With r2SCAN meta-GGA, we obtain for Zr₂Ti₅C₃N₄ [R3m, rhombohedral] ((0001) biaxial strain, ε = +1.2%) a strain normal to the (0001) plane of -0.695 %.